Computed values

formula & space group & theory & result \\
\hline
CuAs₂O₃Cl & P6mm & r²SCAN+rVV10 & unit cell volume (Z = 1) 109.1 Å³ \\
BaWO₃ & Pm3̄m & DFT (r2SCAN) & conventional cell volume (5 atoms) 66.42 Å³ \\
As4SOSe4 & Cm & r²SCAN+D3(BJ) & cell volume 462.1 Å³; number of atoms in the cell 20; volume per atom 23.10 Å³ \\
BaMgNa₂V₂O₈ & P3̄ & DFT (LDA) & cell volume (14 atoms) 177.2 Å³; volume per atom 12.65 Å³ \\
baddeleyite-type TiO₂ & P2₁/c & LDA+U & unit-cell volume 114.3 Å³; number of formula units Z 4 \\
HfTa₄N₃ & R3̄m & DFT (PBE) & cell volume (hexagonal axes, 24 atoms) 314.6 Å³; volume per atom 13.11 Å³ \\
Ca₂Y₂TeSe₃ & I4/mmm & DFT (r2SCAN) & volume of the conventional unit cell 419.7 Å³; number of formula units Z 2 \\
Nb₂Mo₂SeS₅ & Pm & DFT (r2SCAN) & unit-cell volume (10 atoms) 177.0 Å³; volume per atom 17.70 Å³ \\